Computed values

DFT (r2SCAN) run on NaH5P2O6 (space group Cc) finished: unit cell volume (56 atoms) = 570.6 Å³, volume per atom = 10.19 Å³